First-principles data

crystal; symmetry; system; theory; calculated bandgap [eV]
L21 ScCu2Al; -; with the lattice vectors of ScCu2Ga; LDA; 0.0
CsAu2As; P4/nmm; -; HSE06; 0.9